DFT results

MgAlON (Pca21), electrons by r2SCAN + spin-orbit coupling → Seebeck coefficient α for a doping density of 1e+18/cm³ at room temperature -352 uV/K, Seebeck coefficient α for a doping density of 1e+19/cm³ at room temperature -168 uV/K, Seebeck coefficient α for a doping density of 1e+20/cm³ at room temperature -48 uV/K
Ba3(AsO4)2 (R-3m, No. 166), hole transport by HSE06 + spin-orbit coupling → Seebeck coefficient α for a doping density of 1e+18/cm³ at room temperature 703 uV/K, Seebeck coefficient α for a doping density of 1e+19/cm³ at room temperature 505 uV/K, Seebeck coefficient α for a doping density of 1e+20/cm³ at room temperature 311 uV/K, Seebeck coefficient α for a doping density of 1e+21/cm³ at room temperature 141 uV/K